GdPdSb (space group #186), 155Gd Mössbauer effect; r2SCAN meta-GGA; isomer shift against a source in SmPd3 (Gd) 0.51 mm/s; quadrupole coupling (Gd) 1.13 mm/s; field gradient Vzz (Gd) 2.56 ×10²¹ V/m²; field gradient's asymmetry (Gd) 0.00